Calculated properties

## AgCdAlTe3 (Cm)
r²SCAN+rVV10 results
formation enthalpy: -0.42 eV per atom

## Ag3Zn (Fm-3m, #225)
hybrid DFT (HSE06) results
remark: doubtful: it includes the strain energy of another functional's geometry
formation enthalpy: 0.01 eV per atom

## MgZr4N6 (C2/m)
DFT (r2SCAN) results
formation enthalpy: -1.71 eV per atom

## C13H14N2O2 (P-1, #2)
r²SCAN+rVV10 results
formation enthalpy: -0.15 eV per atom

## RbNa2Pa2O7 (I4/mmm, #139)
DFT (r2SCAN) results
formation enthalpy: -2.91 eV per atom

## Sc4FeSe (Pnma)
DFT (r2SCAN) results
formation enthalpy: -0.58 eV per atom

## In4SCl3 (Pm-3m)
r²SCAN+rVV10 results
formation enthalpy: -0.72 eV per atom

## Ta3NbAs2P2 (Cm, #8)
DFT (r2SCAN) results
formation enthalpy: -0.86 eV per atom

## CsLiTe (Pnma)
PET-OMat-S (machine-learned potential) results
formation enthalpy: -1.07 eV per atom

## K2PtP2 (Cmcm, #63)
SCAN results
remark: doubtful: it includes the strain energy of another functional's geometry
formation enthalpy: -0.67 eV per atom

## MnCuGa (P63/mmc, #194)
DFT (LDA) results
remark: doubtful: it includes the strain energy of another functional's geometry
formation enthalpy: 0.01 eV per atom

## B3NAs2 (P3m1)
DFT (r2SCAN) results
formation enthalpy: 0.10 eV per atom

## Cu15Zn8InSi8Te16S16 (P1, #1)
r²SCANh results
formation enthalpy: -0.44 eV per atom

## Ba2AgAs (Fm-3m, #225)
BEEF-vdW results
formation enthalpy: -0.80 eV per atom

## AgCu2Sn4 (R-3m, #166)
DFT (r2SCAN) results
formation enthalpy: 0.07 eV per atom

## Ni4ZnAs3 (P-6m2, #187)
SCAN+rVV10 results
remark: doubtful: it includes the strain energy of another functional's geometry
formation enthalpy: -0.25 eV per atom

## ErNiIn (P-62m)
DFT (PBEsol) results
formation enthalpy: -0.55 eV per atom

## Cu6AuSi2 (C2/m, #12)
DFT (r2SCAN) results
formation enthalpy: 0.00 eV per atom

## Ni2CuZn8 (C2/m)
DFT (r2SCAN) results
formation enthalpy: -0.13 eV per atom

## MnNb2O6 (Pbcn)
r²SCAN+U results
formation enthalpy: -2.86 eV per atom

## IrRu6 (R-3m, #166)
r²SCAN+rVV10 results
formation enthalpy: 0.08 eV per atom

## Zn3HgS3Te (Pmm2, #25)
DFT (LDA) results
formation enthalpy: -0.59 eV per atom

## Ba2Cu2Te2S (C2/m, #12)
r²SCAN+rVV10 results
formation enthalpy: -1.31 eV per atom

## InCl3 (C2/m, #12)
revPBE results
remark: it relaxed far from the starting structure
formation enthalpy: -1.09 eV per atom
experiment: formation enthalpy = -540 kJ/mol